{"formula": "8H-TaCrBa2O6", "case": "(11-20)-oriented surface", "xc": "r²SCAN+U", "surface energy σ [J/m2]": 1.30}
{"formula": "tetragonal Ru3V2", "sg": "I4/mmm", "xc": "DFT-PBEsol", "D(E) averaged from about 0.2 eV below to about 0.2 eV above EF [states/eV per atom]": 0.871, "Hill-averaged shear modulus GH [GPa]": 102.9, "VRH Young's modulus [GPa]": 273.6, "C11 [GPa]": 398.2, "C12 [GPa]": 203.3, "C13 [GPa]": 204.9}
{"formula": "orthorhombic Pt3NiCoMo2", "sg": "Imm2", "xc": "DFT (r2SCAN)", "remark": "the magnetic order is undecided", "magnetization M [μB per atom]": 0.44}
{"formula": "orthorhombic BiGe4Te5", "sg": "Immm", "case": "(001)-oriented surface, top layer Ge, then Te, Te, Ge and Ge", "xc": "r²SCAN+rVV10", "E_vac − EF [eV]": 4.45}
{"formula": "LaHBr2", "sg": "P63/mmc", "case": "electrons", "xc": "r²SCAN with spin–orbit coupling", "remark": "The electrons are so heavy that they may hop rather than move in bands, which the calculation assumes", "Seebeck coefficient S at T = 900 K and doping concentration 1e+18 cm⁻³ [μV/K]": -922, "Seebeck coefficient S at T = 900 K and doping concentration 1e+19 cm⁻³ [μV/K]": -723, "Seebeck coefficient S at T = 900 K and doping concentration 1e+20 cm⁻³ [μV/K]": -525, "Seebeck coefficient S at T = 900 K and doping concentration 1e+21 cm⁻³ [μV/K]": -328}
{"formula": "CoSe2", "sg": "C2/m", "xc": "DFT (r2SCAN)", "elastic constant C44 [GPa]": 54.7, "elastic constant C55 [GPa]": 70.5, "elastic constant C66 [GPa]": 60.2, "elastic constant C15 [GPa]": 12.6, "elastic constant C25 [GPa]": -4.6, "elastic constant C35 [GPa]": 16.0}
{"formula": "triclinic C22H34Co2N2O20", "sg": "P-1", "xc": "r²SCAN+rVV10", "electron effective mass for density of states calculations [mₑ]": 11, "effective density of states at the conduction band edge at room temperature [per cm³]": 9.8e+20, "ΔE to next CB (same spin) [eV]": 0.10, "energy offset to the CBM of the other spin channel [eV]": 0.16, "valence band DOS mass [mₑ]": 12, "VB effective density of states at room temperature [per cm³]": 1e+21}
{"formula": "orthorhombic CrCa3N3", "sg": "Cmcm", "xc": "DFT (r2SCAN)", "formation energy [eV per atom]": -1.09}
{"formula": "rhombohedral HfS2", "sg": "R-3m", "case": "Hf interstitial (Hf_i)", "xc": "r²SCAN+rVV10 with HSE06 band edges", "remark": "further charges may be stable", "unpaired electron number in the q = +4 state": 0.00, "unpaired electron number in the q = +3 state": 1}
{"formula": "tetragonal FeCu2GeSe4", "sg": "I-42m", "xc": "hybrid DFT (HSE06)", "computed smallest direct gap [eV]": 1.44, "computed SOC-corrected band gap [eV]": 1.24}
{"formula": "monoclinic Hg11CaCs12Sb12Se36", "sg": "Cm", "xc": "hybrid DFT (HSE06)", "computed smallest direct gap [eV]": 1.92, "computed SOC-corrected band gap [eV]": 1.79, "ρ_calc [g/cm3]": 5.40, "energy relative to competing phases [meV/atom]": 48}
{"formula": "Sr2BiInO6", "sg": "Pn-3", "xc": "r²SCAN with spin–orbit coupling", "VB spin splitting [meV]": 0.00, "valence-band spin-splitting constant [eV Å]": 0.00, "CB spin splitting [meV]": 0.00, "k-linear conduction-band spin-splitting coefficient [eV Å]": 0.00}
{"formula": "K2YCrSe4", "sg": "P2/m", "xc": "r²SCAN+rVV10", "convex hull distance ΔE_hull [meV/atom]": 60, "E_coh per atom [eV per atom]": 4.13, "ρ_calc [g/cm3]": 4.27}
{"formula": "monoclinic BeNa2SiO4", "sg": "P2_1/c", "case": "substitutional Al on the Si site (Al_Si)", "xc": "r²SCAN with HSE06 band edges", "remark": "further charges may be stable", "acceptor ionization energy (0/-) [eV]": 1.57, "(0/-) thermodynamic transition level below the conduction band edge [eV]": 4.95}
{"formula": "orthorhombic ZnNdCsTe3", "sg": "Cmcm", "xc": "r²SCAN+rVV10 shifted to the HSE06 gap", "remark": "4f levels left out", "computed absorption onset relative to the band gap [eV]": 0.17, "photon energy at which the direct absorption coefficient reaches 10 μm⁻¹ [eV]": 2.69, "direct optical absorption coefficient α at λ = 589 nm [per μm]": 0.072, "ideal solar conversion efficiency of a 0.5 micron thick PV cell without phonon-assisted absorption [%]": 17.1}
{"formula": "ilmenite-type MgGeO3", "case": "substitutional Co on the Mg site (Co_Mg), 1 in 8", "xc": "PBEsol+DMFT", "maximum PM-phase persistent d-shell moment [Bohr magnetons]": 2.875, "max. instantaneous d moment [Bohr magnetons]": 2.898}